First-principles data

tetragonal Ga3Zn4CuBa2 in P-4m2, #115; DFT-r2SCAN; bare Drude plasma energy: 4.23 eV; lowest principal unscreened plasma frequency: 3.21 eV; energy of the lowest-lying plasmon: 10.93 eV; localised surface plasmon Q factor (−ε_1/ε_2) for 633 nm light: 0.29; solar absorptance of an opaque sample: 38 %; luminous transmittance T_lum for a 10 nm thin film: 27 %
rhombohedral Pd6Ba2BAs in R-3m, #166; DFT-r2SCAN; bare Drude plasma energy: 2.48 eV; energy of the lowest-lying plasmon: 11.24 eV; solar absorptance of an opaque sample: 49 %; luminous transmittance T_lum for a 10 nm thin film: 34 %; hyperbolic window width: 0.00 eV; average interband ε₂ between 800 and 2500 nm: 27
FeRh2Zn in P4/mmm; DFT-r2SCAN; bare Drude plasma energy: 4.35 eV; lowest principal unscreened plasma frequency: 3.80 eV; localised surface plasmon Q factor (−ε_1/ε_2) for 633 nm light: 0.10; solar absorptance of an opaque sample: 37 %; luminous transmittance T_lum for a 10 nm thin film: 16 %; hyperbolic window width: 0.00 eV
tetragonal Pt4Pd2Y2Si in I4/mmm, #139; DFT-r2SCAN; bare Drude plasma energy: 3.93 eV; lowest principal unscreened plasma frequency: 3.59 eV; energy of the lowest-lying plasmon: 11.20 eV; localised surface plasmon Q factor (−ε_1/ε_2) for 633 nm light: 0.08; solar absorptance of an opaque sample: 41 %; luminous transmittance T_lum for a 10 nm thin film: 22 %
Ca2Cu3ZnGa4 in P-4m2; DFT-r2SCAN; bare Drude plasma energy: 6.37 eV; lowest principal unscreened plasma frequency: 5.79 eV; energy of the lowest-lying plasmon: 13.06 eV; localised surface plasmon Q factor (−ε_1/ε_2) for 633 nm light: 0.83; solar absorptance of an opaque sample: 27 %; luminous transmittance T_lum for a 10 nm thin film: 31 %
rhombohedral Ir2NiGe3 in R-3c, #167; DFT-r2SCAN; bare Drude plasma energy: 5.45 eV; lowest principal unscreened plasma frequency: 4.51 eV; energy of the lowest-lying plasmon: 19.58 eV; localised surface plasmon Q factor (−ε_1/ε_2) for 633 nm light: 0.52; solar absorptance of an opaque sample: 39 %; luminous transmittance T_lum for a 10 nm thin film: 31 %
La6GeSe3S2 in C2/m; r²SCAN+rVV10; bare Drude plasma energy: 3.35 eV; lowest principal unscreened plasma frequency: 2.98 eV; energy of the lowest-lying plasmon: 11.78 eV; solar absorptance of an opaque sample: 56 %; luminous transmittance T_lum for a 10 nm thin film: 62 %; hyperbolic window width: 0.00 eV
cubic ZnCuRhMg in F-43m, #216; DFT-r2SCAN; bare Drude plasma energy: 6.78 eV; energy of the lowest-lying plasmon: 13.40 eV; localised surface plasmon Q factor (−ε_1/ε_2) for 633 nm light: 0.73; solar absorptance of an opaque sample: 32 %; luminous transmittance T_lum for a 10 nm thin film: 38 %; average interband ε₂ between 800 and 2500 nm: 19
trigonal ZnRhTi in P-3m1, #164; DFT-r2SCAN; bare Drude plasma energy: 3.32 eV; lowest principal unscreened plasma frequency: 2.94 eV; energy of the lowest-lying plasmon: 14.65 eV; localised surface plasmon Q factor (−ε_1/ε_2) for 633 nm light: 0.09; solar absorptance of an opaque sample: 43 %; luminous transmittance T_lum for a 10 nm thin film: 25 %
tetragonal GaLa2Sb4 in P-4m2, #115; r²SCAN+rVV10; bare Drude plasma energy: 4.13 eV; lowest principal unscreened plasma frequency: 1.28 eV; energy of the lowest-lying plasmon: 14.29 eV; solar absorptance of an opaque sample: 49 %; luminous transmittance T_lum for a 10 nm thin film: 25 %; hyperbolic window width: 0.28 eV
orthorhombic InAg2Ac2 in Cmmm, #65; DFT-r2SCAN; bare Drude plasma energy: 3.63 eV; lowest principal unscreened plasma frequency: 3.18 eV; energy of the lowest-lying plasmon: 11.04 eV; localised surface plasmon Q factor (−ε_1/ε_2) for 633 nm light: 0.18; solar absorptance of an opaque sample: 38 %; luminous transmittance T_lum for a 10 nm thin film: 27 %
orthorhombic Ga2Ta5As in Fmmm, #69; DFT-r2SCAN; bare Drude plasma energy: 2.97 eV; lowest principal unscreened plasma frequency: 2.28 eV; energy of the lowest-lying plasmon: 20.72 eV; solar absorptance of an opaque sample: 44 %; luminous transmittance T_lum for a 10 nm thin film: 20 %; hyperbolic window width: 0.00 eV